Compound  Symmetry  Case  Functional  Result  measured
α-Li2O  -  under uniaxial strain of -0.5% in the [001] direction  DFT-PBEsol  volumetric mass density 2.067 g/cm^3; mean nearest-neighbor separation 1.983 Å; minimum first-shell distance around Li 1.983 Å; longest Li–neighbour distance in the first coordination sphere 1.983 Å; average Poisson strain 0.048 %  unstrained Li2O (Fm-3m): density = 2.013 g/cm³ (given as specific gravity)
PtTe5  C2/m  -  hybrid DFT (HSE06)  bandgap calculated with spin–orbit coupling (SOC) 0.00 eV  -
CeMnSi2  Cmcm  -  DFT (r2SCAN)  bulk modulus B 85 GPa  -
KEuBr3  Cmcm  -  r²SCAN+rVV10 shifted to the HSE06 gap  index of refraction for a-polarized light (589 nm) 1.78; refractive index nb at 589 nm 1.73; refractive index along the c axis at 589 nm 1.74  -
CsGaPH  P3m1  -  DFT (r2SCAN)  directionally averaged hole effective mass (harmonic mean) 0.685 m0  -
Ba2ZnSb2  Cmc21  at 300 K  r²SCAN+rVV10  median group velocity of heat-carrying phonons along the direction of lowest thermal conductivity 1.4 km s⁻¹; median lifetime of phonons carrying heat along the worst-conducting direction 8.9 ps  -
Ti2Cr  I4/mmm  +3% biaxial strain in the (001) plane, other dimensions held  SCAN  DOS near EF (about ±0.2 eV) 1.585 states/eV per atom; average Fermi velocity 2.408 10⁵ m/s; strain energy per atom 25.90 meV/atom; half-trace of the in-plane stress tensor (compression negative) 8.925 GPa  -
CsK(NO3)2  C2/c  -  DFT (r2SCAN)  average Bader volume of Cs 35.6 Å^3; average Bader volume of K 20.2 Å^3; average Bader volume of N 6.1 Å^3; average Bader volume of O 17.2 Å^3  -
Ba2NiPd  R3m  -  r²SCAN+rVV10  Im ε_inter at ħω = 3 eV 7.4; Im ε_inter at ħω = 5 eV 4.3  -
La5Ru2Au2  Cmce  -  DFT (r2SCAN)  density of states at the Fermi level with spin-orbit coupling 0.50 per eV per atom  -
Sr2PtAu3Sn4  P-4m2  -  DFT (r2SCAN)  volume 24.7 Å³ per atom  -
P42/mbc SeO2(100) on P-3m1 Tm2O2S(0001)  -  -  r²SCAN+rVV10  separation work 0.500 J m⁻²; shortest interatomic distance across the interface 1.81 Å; interface dipole barrier 1.27 eV  -